DFT results

formula; symmetry; method; result
Ti2MnCo; P4/mmm; r2SCAN; "on-site magnetic moment m_Ti -0.27 Bohr magnetons; on-site magnetic moment m_Mn 0.33 Bohr magnetons; on-site magnetic moment m_Co 0.90 Bohr magnetons"
ZrMnPd14; P4/mmm; r2SCAN; "on-site magnetic moment m_Zr -0.05 Bohr magnetons; on-site magnetic moment m_Mn 4.21 Bohr magnetons"